niobium subcarbide (#164), at 600 K by r2SCAN (remark: metallic, and in good metals electrons carry most of the heat; by r2SCAN, their part is 32 W/(m K) at 300 K; the lattice part leaves out scattering by electrons, so may be too high) -> κ_L,a 88 W m⁻¹ K⁻¹, κ_ph ∥ b 88 W m⁻¹ K⁻¹, κ_ph ∥ c 25 W m⁻¹ K⁻¹
NaBaYCl6 (P-31c) by r2SCAN+rVV10 -> hole eff. mass (ab plane) 15 m₀, m_h* along c 3.9 m₀
SnS2O6F2 (#14), (100) surface plane, terminated by O (out of SnO), with Sn (out of SnO) and O beneath by r2SCAN+rVV10 -> energy of the lowest unoccupied surface state below the CBM 0.12 eV, mean in-plane tensile surface stress 0.3 N/m
B2 GaNi (#221), (110) surface plane, no spin by r2SCAN -> E_surf 1.22 J/m2
Sn4CuS8 (#216) by r2SCAN (remark: metallic, and in good metals electrons carry most of the heat) -> bulk modulus divided by modulus of rigidity 2.18, longitudinal speed of sound 4.52 km/s, transverse speed of sound 2.41 km/s, average speed of sound 2.69 km/s, characteristic Debye temperature Θ 285 K, minimum lattice thermal conductivity 0.66 W m⁻¹ K⁻¹
AlInPt4Sc2 (#164) by r2SCAN -> mean atomic volume 17.9 Å³ per atom
NiLuF6 (#12) by r2SCAN+U -> shortest Ni–F bond length 1.79 Å, shortest Lu–F bond length 2.11 Å
CsVOBr4 (C2) by r2SCAN+rVV10 -> convex hull distance ΔE_hull 30 meV per atom, cohesion energy 3.60 eV/atom, crystallographic density D_x 4.12 g cm⁻³